Calculated properties

When Fe₂Co₂Cs₃O₈ [C2, No. 5] (transition: Curie) is calculated with r2SCAN+U fit to orders, mean field, the mean-field Curie temperature by the fit to orders is 1910 K.
When MoVKF₆ [Cm, No. 8] (transition: Curie) is calculated with r2SCAN+U fit to orders, the mean-field Curie temperature by the fit to orders is 243 K.
When MnMgO₃ [R3c, No. 161] (transition: Curie) is calculated with r2SCAN+U fit to orders, mean field, the mean-field Curie temperature by the fit to orders is 137 K.
When manganese dibromide [C2/m, No. 12] (transition: Curie) is calculated with r2SCAN+U+rVV10 fit to orders, the mean-field Curie temperature by the fit to orders is 89 K, the Curie-Weiss temperature by the fit to orders is -68 K and the magnon bandwidth by the fit to orders is 14 meV. Experiment gives MnBr2 (P-3m1) a Curie-Weiss temperature of -2 K.
We ran r2SCAN fit to orders, mean field on Cr₅RbSe₈ [C2/m, No. 12] and found that its mean-field Curie temperature by the fit to orders is 283 K.
When CoMnFe2O6 [R3] (transition: Curie) is calculated with r2SCAN+U fit to orders, the mean-field Curie temperature by the fit to orders is 703 K, the Curie-Weiss temperature by the fit to orders is -631 K and the magnon bandwidth by the fit to orders is 95 meV.